DFT results

hexagonal BeO(10-10) with a cubic NbN(100) overlayer | r2SCAN+rVV10 (remark: this method failed a lab check: work of separation) | interface separation energy: 0.892 J m⁻²